{"compound": "rhombohedral BiIn3Ag8", "space_group": "R3m, rhombohedral", "method": "DFT (PBEsol)", "volume of the unit cell (hexagonal axes) [Å³]": 709.7, "number of formula units Z": 3}
{"compound": "monoclinic RuHfTi4C2N4", "space_group": "C2, monoclinic", "method": "DFT (PBEsol)", "remark": "doubtful: it relaxed to a cell whose proportions differ from the given one's by over 8%", "volume of the unit cell [Å³]": 237.9, "number of atoms in the cell": 24}
{"compound": "trigonal AlGaIn2N4", "space_group": "P3m1, trigonal", "method": "PET-OMat-S (machine-learned potential)", "volume of the unit cell [Å³]": 108.6, "number of atoms in the cell": 8}
{"compound": "monoclinic Zn4SSeTe2", "space_group": "Cm, monoclinic", "method": "DFT (PBEsol)", "volume of the unit cell [Å³]": 387.9, "number of formula units Z": 2}
{"compound": "monoclinic Al2SiO5", "space_group": "P21, monoclinic", "method": "r2SCAN0", "volume of the unit cell [Å³]": 576.6, "number of formula units Z": 8}
{"compound": "cubic CdMg3O4", "space_group": "Pm-3m, cubic", "method": "DFT (PBEsol)", "volume of the unit cell (8 atoms) [Å³]": 84.93}
{"compound": "tetragonal Co2Fe4SiGe", "space_group": "P-4m2, tetragonal", "method": "DFT (PBEsol)", "volume of the unit cell [Å³]": 86.96, "number of atoms in the cell": 8}
{"compound": "tetragonal Cu2NiPt", "space_group": "I4/mmm, tetragonal", "method": "EAM (force field)", "volume of the unit cell [Å³]": 93.71, "number of formula units Z": 2}